Calculated properties

| Crystal | Space group | Case | Theory | Remark | Result |
|---|---|---|---|---|---|
| Nd₄Cu₂O₇ | C2/m | - | r2SCAN | - | average on-site IFC (Nd) 214 N/m; average on-site IFC (Cu) 167 N/m; average on-site IFC (O) 157 N/m |
| C₈H₇CoNO₅ | P1̄ | - | r²SCAN+rVV10 | - | net magnetic moment μ 0.0 μB per atom |
| amorphous (La₂O₃)₀.₇₅(Y₂O₃)₀.₁₃(Al₂O₃)₀.₁₂ | - | - | r²SCAN+rVV10 | a learned potential made the glass | mass density ρ_m 5.814 g cm⁻³; Young's modulus (Y) 83.646 GPa; average cation coordination number 6.042; mean bond distance 2.376 Å; E_form -3.641 eV per atom |
| CsDyMnBr₆ | P312 | - | r²SCAN+U+rVV10 | - | effective density of states for holes at T = 300 K 4.1e+20 per cm³; VB1–VB2 splitting in the spin channel of the VBM 0.00 eV; energy offset to the valence-band maximum of the other spin channel 0.62 eV |
| ReIr8 | I4/mmm | - | HSE06 | - | N(E) within ~0.2 eV of E_F 0.502 states/eV per atom |
| Ni₃Ga | I4/mmm | - | PBEsol | - | resistivity ρ at 300 K 10 μΩ cm |
| ScCu₈Sn₃ | P3m1 | - | HSE06 | - | N(E) within ~0.4 eV of E_F 0.284 states/eV per atom |
| Ir2Zn3Sn5 | C2/c | no spin | r2SCAN | - | average volume per atom 21 A^3/atom |
| CuPtGaO₄ | Imma | - | r²SCAN + spin-orbit coupling | The undoped crystal's own electrons and holes change the coefficient by 10 μV/K or more up to 10¹⁹ per cm³ at 600 K and up to 10²⁰ at 900 K, and the second set's often at heavier doping and lower temperature too. Those values, of which some even have their sign reversed, hang on the gap, and on giving electrons and holes the same relaxation time. r2SCAN usually makes a gap too narrow. HSE06 gives these bands a gap of 1.43 eV; The holes are so heavy that they may hop rather than move in bands, which the calculation assumes | thermoelectric power of the undoped crystal at 300 K with density-of-states scattering -813 uV/K; thermoelectric power of the undoped crystal at 600 K with density-of-states scattering -396 uV/K; thermoelectric power of the undoped crystal at 900 K with density-of-states scattering -257 uV/K |
| HfVGe | I4/mmm | (114) surface | r2SCAN | - | electron work function 4.0 eV |
| Mg₅Ag₄ | P6₃/mcm | - | r2SCAN | - | n(Ag 4d) per atom summed over filled states 9.9; E_F-referenced center of mass of the occupied Ag 4d partial DOS -5.38 eV |
| Pnma Co2Si(001) on F-43m InAs(110) | - | - | r²SCAN+rVV10 with HSE06 band edges | this method failed a lab check: a barrier's change between two metals on one substrate | n-type barrier height -0.45 eV; p-type barrier height 0.74 eV |
| SnSiGe2 | Pmm2 | - | MACE-MPA-0 (machine-learned potential) | - | average volume per atom 25 A^3/atom |
| beta-gallia | C2/m | complex of a Fe-on-Ga substitution and a Ge-on-Ga substitution | HSE06 | - | total magnetic moment in charge state +2 4 μ_B; total magnetic moment in charge state +1 5 μ_B; total magnetic moment in charge state 0 4 μ_B |
| HfZrS₃Se | C2/m | ultrathin sheet, layer count 1 | LDA | - | electron effective mass m* 0.36 m_0 |
| Sr3Al2Sn1.5Si0.5 | Immm | random alloy | r2SCAN | - | average volume per atom 31 A^3/atom |
| Cu₂Fe₃PdO₈ | R3̄m | - | HSE06 | - | calculated VBM–CBM gap 0.7 eV |
| Ca₄GaSn₃ | Pmm2 | - | r2SCAN | - | real dielectric function ε_1(633 nm) 9.6; dielectric loss factor ε″ at 633 nm wavelength 14 |
| Ba₂Pt₄In₃Bi | P4̄m2 | - | r2SCAN | - | ΔH_f -0.8 eV per atom |
| ScGeTe₃ | - | Se-on-Te substitution (next to 3 Ge and 3 Sc) in a sheet, 1/12 substitution | HSE06 | - | electron work function 5.5 eV |
| Hf₃Ni₂Cu₄ | P6̄2m | - | r2SCAN | metallic, and in good metals electrons carry most of the heat | bulk modulus divided by modulus of rigidity 2.92; longitudinal wave velocity 4.51 km s⁻¹; transverse acoustic velocity 2.19 km s⁻¹; average sound velocity 2.46 km s⁻¹; Debye temperature (Θ_D) 300 K; minimum phonon thermal conductivity 0.83 W/mK |
| HfTiPd₂Sn₂ | Pm | - | r2SCAN | - | band gap pressure coefficient 5.7 meV/GPa; calculated band-gap deformation potential dE_g/d ln V -0.75 eV; calculated slope of the minimum direct gap vs. ln(V/V_0) -0.70 eV; bulk modulus (K) 133 GPa |
| La2PdZn3 | Pmm2 | - | r2SCAN | - | n(La 5d) per atom summed over filled states 2.5; E_F-referenced center of mass of the occupied La 5d partial DOS -2.03 eV; n(La 4f) per atom summed over filled states 0.2; E_F-referenced center of mass of the occupied La 4f partial DOS -1.48 eV; n(Pd 4d) per atom summed over filled states 9.3; E_F-referenced center of mass of the occupied Pd 4d partial DOS -3.25 eV |
| ThRh3 | Pm-3m | - | r2SCAN | - | interband ε_2 at 3 eV 6.3; interband ε_2 at 5 eV 21 |